Calculated properties

| Crystal | Space group | Case | Theory | Remark | Result |
|---|---|---|---|---|---|
| Al$_4$YLa | F$\bar{4}$3m | - | r2SCAN meta-GGA | metallic, and in good metals electrons carry most of the heat | electronic thermal conductivity at 300 K from the Wiedemann–Franz law (PBEsol) 11 W/m·K; bulk-to-shear modulus ratio 1.47; speed of longitudinal sound waves 5.75 km/s; transverse sound velocity 3.43 km/s; average sound speed v$_{avg}$ 3.80 km/s; Debye characteristic temperature 407 K; amorphous limit of the lattice thermal conductivity 0.91 W/m·K |
| Bi$_6$O$_7$Cl$_3$F | Pnma | - | r2SCAN meta-GGA | - | E$_f$ -1.50 eV per atom |
| Ca$_2$MgNBi | P4/mmm | - | DFT (PBEsol) | without LO-TO splitting | highest Γ-point phonon frequency 415 cm^-1 |
| Y5Si1.5Sn1.5 | P63/mcm | random alloy | r2SCAN meta-GGA | - | energy of mixing 18.5 meV atom⁻¹; interaction parameter Ω 0.198 eV per shared site; net spin magnetization 0.04 μ_B/atom; density ρ 5.17 g cm⁻³; relative excess volume V^E/V$_{Vegard}$ 0.2 % |